DFT results

r2SCAN with spin–orbit coupling gives p-type transport in scheelite-type sodium technetate(VII) (I41/a, tetragonal) a thermoelectric power (TEP) at 300 K with doping of 1e+18 per cubic centimetre of 750 uV/K, a thermoelectric power (TEP) at 300 K with doping of 1e+19 per cubic centimetre of 552 uV/K, a thermoelectric power (TEP) at 300 K with doping of 1e+20 per cubic centimetre of 356 uV/K and a thermoelectric power (TEP) at 300 K with doping of 1e+21 per cubic centimetre of 172 uV/K.
r2SCAN with HSE06 band edges predicts that N on the O site (N_O) in LaV3O9 (P21/m, monoclinic) (4f position, fractional coordinates 0.39, 0.59, 0.56) (remark: further charges may be stable) has a charge-state transition level (+3/+2) referenced to the VBM of 1.56 eV, a charge-state transition level (+3/+2) under the CBM of 2.64 eV, a charge-state transition level (+2/+1) referenced to the VBM of 1.81 eV, a charge-state transition level (+2/+1) under the CBM of 2.40 eV, a charge-state transition level (+1/-1) referenced to the VBM of 1.98 eV and a charge-state transition level (+1/-1) under the CBM of 2.22 eV.
r2SCAN+rVV10 predicts that nitronium nitrate (nitric anhydride) has a mean Bader effective charge QB of N of 0.96 e and a mean Bader effective charge QB of O of -0.38 e.
r2SCAN gives Ti6CuP2 (P-62m, hexagonal) a N_3d(EF) of Ti in states/(eV·Ti atom) of 0.92, a N_3d(EF) of Cu in states/(eV·Cu atom) of 0.18 and a N_3p(EF) of P in states/(eV·P atom) of 0.059.
r2SCAN predicts that the (116) surface of HfPd4In3 (I4/mmm, tetragonal) has an electron work function of 4.09 eV.
r2SCAN gives Th2CuIn (Fm-3m, cubic) a ρ of 10.13 g/cm3, an atomization energy per atom of 4.63 eV/atom and a density of states at the Fermi level of 0.524 per eV per atom.
r2SCAN gives gallium orthoniobate (C2/m, monoclinic) (ε_biax = +3% in the (001) plane) an E_strained − E_unstrained of 23.01 meV per atom and a mean biaxial stress (tension positive) of 9.472 GPa.
r2SCAN gives lanarkite (dilead oxide sulfate) a root mean square displacement (RMSD) of Pb along the crystallographic a axis at 298 K of 0.117 angstrom, a √⟨u_b²⟩ of Pb at 298 K of 0.138 angstrom, a root mean square atomic displacement (Pb, ∥ c, 298 K) of 0.123 angstrom, a root mean square displacement (RMSD) of S along the crystallographic a axis at 298 K of 0.100 angstrom, a √⟨u_b²⟩ of S at 298 K of 0.135 angstrom and a root mean square atomic displacement (S, ∥ c, 298 K) of 0.121 angstrom.
r2SCAN+rVV10 predicts that RuC4O4I2 (C2/c, monoclinic) has a CBM effective mass of 3.10 m_e.
r2SCAN gives the (100) surface of Hf3Si (I4/mmm) (4.1 Å film) a calculated E_gap of 0.00 eV.
PET-OMat-S (machine-learned potential) predicts that TaNb3AsBi3 (Pmm2) has a volume per atom of 22.1 Å3/atom.
r2SCAN gives Ba2Sr2Hg3Ga (Pm) (2 + 2 superlattice) an enthalpy of formation of -0.51 eV/atom.
PBEsol predicts that NiAs-type zirconium monotelluride has an electronic density of states near the Fermi level (within about 0.2 eV) of 0.352 states/eV per atom and a structural energy difference relative to the I41md form of 40.60 meV per atom.
r2SCAN predicts that the (100) surface of Cr2IrB2 (Pnnm, orthorhombic) (top layer Cr, then IrB2) has an E_surf of 2.97 J/m2.
ensemble Monte Carlo (on r2SCAN's valleys corrected by HSE06) predicts that Zn3SeS2 (Imm2, orthorhombic) has a drop in electron drift velocity from its peak to its value at twice the peak field of 35 %, a maximum electron drift velocity of 1.83 10⁷ cm/s, a field strength at which the electron drift velocity rises to 90% of its maximum of 42 kV/cm, a longitudinal electron mobility (∥ E, Monte Carlo) of 590 cm²/Vs, a field strength at which the electron drift velocity vd peaks of 55 kV/cm and an average energy per electron in an electric field of 100 kV/cm of 0.880 eV.
PBEsol predicts that a (110)-cut slab of Ti4RhAg (around 8 Å in thickness) has a unit cell dimension a of 4.241 angstrom, a b of 10.56 angstrom, a nearest-neighbor distance averaged over all atoms of 2.643 angstrom and a vertical height h between the lowest and highest atoms of 6.357 angstrom.
WC gives Sc2Se2Te (Immm, orthorhombic) a hole effective mass (harmonic mean over directions) of 0.229 m_e.
r2SCAN with HSE06 band edges predicts that Co on Mg's site in Mg2Zn3SeS4 (I-4m2) (remark: further charges may be stable) has an emission linewidth at 300 K for hole capture by the -1 charge state of 0.31 eV.
r2SCAN predicts that AcThPt2 (R-3m, rhombohedral) has a ρ × λ (worst axis) of 18.5 ×10⁻¹⁶ Ω m².
Boltzmann equation in r2SCAN+rVV10 gives tetraindium tritelluride (Pnnm, orthorhombic) a relative coherence contribution to the lattice thermal conductivity at 300 K (BTE, r2SCAN) of 17.31 %, a ratio of largest to smallest principal lattice thermal conductivity at 300 K from the phonon Boltzmann equation at the r²SCAN level of 1.84, a lattice thermal conductivity along the least conductive direction at 300 K (BTE, r2SCAN) of 0.49 W m⁻¹ K⁻¹, a mean relative spectral width of the phonon modes at 300 K from Boltzmann transport theory at the r²SCAN level of 3.64 % and an orientation-averaged phonon thermal conductivity at 300 K from r²SCAN Boltzmann transport calculations of 0.67 W m⁻¹ K⁻¹.
PBEsol predicts that KLi2P (R-3m, rhombohedral) (remark: without LO-TO splitting) has a top zone-centre optical mode of 462 1/cm.
PET-OMAD-S (machine-learned potential) predicts that Cd3Pt4Zn (I4/mmm, tetragonal) has a lowest zone-centre optic mode frequency (negative when imaginary) of 68.63 1/cm.
r2SCAN predicts that NiPdCuGa (I-4m2) has a bulk modulus B0 of 181 GPa.
r2SCAN+rVV10 and r2SCAN gives MgCdSn2P4 (I-4) a square of the largest thickness-shear coupling factor k of 0.4 %, a largest effective transverse piezoelectric coefficient of a clamped film of 0.13 C/m2 and an energy-harvesting figure of merit FOM_max of 0.2 GPa.